Simulation summary

Q: What does DFT-r2SCAN give for FeNiPd6 [P4/mmm]?
A: The B is 161 GPa.